Simulation summary

1. YCuOSe (P4/nmm, #129), Se-on-O antisite defect (SeO), growth conditions giving the lowest defect formation energy: r2SCAN with HSE06 band edges formation energy with Fermi level at valence band top (charge 0) 3.57 eV, formation energy with Fermi level at valence band top (charge -1) 6.13 eV, formation energy with Fermi level at valence band top (charge -2) 8.50 eV
2. Lu3GeV7WO24 (P1): HSE06 (remark: the magnetic order is undecided) lead of parallel spins over the best other order 0.0 meV per magnetic atom